r²SCAN+rVV10 run on C12H12N6O4 in P-1 finished: C11 = 16.3 GPa, C12 = 10.5 GPa, C13 = 15.7 GPa, C22 = 21.1 GPa, C23 = 10.9 GPa, C33 = 29.9 GPa
r2SCAN run on Ga2O3 in Pbcn finished: C44 = 83.5 GPa, C55 = 120 GPa, C66 = 127 GPa
r2SCAN run on Mn2GaV2Se8 in Imm2 finished: C11 = 99.3 GPa, C12 = 21.9 GPa, C13 = 32.7 GPa, C22 = 98.5 GPa, C23 = 37.4 GPa, C33 = 75.6 GPa
r2SCAN run on B2 ScAl finished: C11 = 100 GPa, C12 = 72.7 GPa, C44 = 100 GPa
r2SCAN run on Ca4Au3In in Pmmm finished: C11 = 80.2 GPa, C12 = 34.7 GPa, C13 = 38.5 GPa, C22 = 87.4 GPa, C23 = 25.7 GPa, C33 = 90.9 GPa
r2SCAN run on Ti6CP2 in C2/m finished: C11 = 246 GPa, C12 = 111 GPa, C13 = 101 GPa, C22 = 285 GPa, C23 = 115 GPa, C33 = 304 GPa
r2SCAN run on CrRh2Se4 in C2/m finished: C44 = 51.8 GPa, C55 = 42.6 GPa, C66 = 37.9 GPa, C15 = -21.5 GPa, C25 = 1.3 GPa, C35 = -5.2 GPa
r²SCAN+rVV10 run on CaY2Te4 in Imma finished: C44 = 19.2 GPa, C55 = 19.7 GPa, C66 = 32.7 GPa
r2SCAN run on Ca4MgGa3 in P4/mmm finished: C11 = 84.5 GPa, C12 = 0.1 GPa, C13 = 27.5 GPa, C33 = 55.1 GPa, C44 = 42.2 GPa, C66 = 9.8 GPa
r2SCAN run on KYbO2 in P6_3/mmc finished: C11 = 210 GPa, C12 = 57.0 GPa, C13 = 35.7 GPa, C33 = 161 GPa, C44 = 34.2 GPa
r2SCAN run on KGdPdO3 in C2/m finished: C46 = 3.5 GPa
r²SCAN+rVV10 run on C3H4CuN3S in P2_1/c finished: C11 = 44.1 GPa, C12 = 18.8 GPa, C13 = 26.4 GPa, C22 = 38.0 GPa, C23 = 20.4 GPa, C33 = 45.9 GPa